Simulation summary

compound	space group	functional	remark	result	measured
Cs₂PdC₂	P3̄m1	PBEsol	-	static refractive index n(0) averaged over directions 2.337	-
Na2Li3Hg3	P63/mcm	r2SCAN+rVV10	-	calculated density 6.30 g/cm^3; signed distance to the hull of all other phases (positive above) 104 meV/atom; atomization energy per atom 1.35 eV/atom; Fermi-level density of states 0.41 per eV per atom	-
PdTeSe	P3̄m1	isotropic Eliashberg theory in PBEsol	-	isotropic Eliashberg Tc 0.8 K	-
ThReB₄	Cmmm	r2SCAN	-	calculated density 11.46 g/cm^3; signed distance to the hull of all other phases (positive above) -16 meV/atom; atomization energy per atom 6.96 eV/atom; Fermi-level density of states 0.21 per eV per atom	-
tetragonal scheelite BiVO₄	-	r2SCAN	-	shear modulus of elasticity 46 GPa; Young's modulus E 124 GPa	-
B₂O₃	Imm2	r2SCAN	-	calculated density 3.14 g/cm^3; atomization energy per atom 6.66 eV/atom	B2O3 (amorphous): density = 1812 kg/m³ (298 K); B2O3 (phase not stated): cohesive energy = 6.467 eV per atom (heats of formation)
CNCl₃	P2₁2₁2₁	r2SCAN+D4	-	E_f 0.04 eV/atom	-
ScCl₃	Immm	r2SCAN	without LO-TO splitting	top zone-centre optical mode 333 cm-1	-